DFT results

With r2SCAN, we obtain for AgInGa5 (space group P4/mmm) a volume of the unit cell of 137.9 Å³ and a number of atoms in the cell of 7.
With r2SCAN, we obtain for trigonal Rh₂Ag (space group P3̄m1, #164) a volume of the unit cell of 44.44 Å³ and a number of atoms in the cell of 3.
With LDA, we obtain for rhombohedral Al₃GaO₆ (space group R3, #146) a volume of the unit cell (hexagonal axes) of 259.2 Å³ and a number of formula units Z of 3.
With r2SCAN, we obtain for orthorhombic NiOsO₄ (space group Cmmm, #65) a volume of the unit cell of 122.2 Å³, a number of formula units Z of 2 and a volume per atom of 10.18 Å³.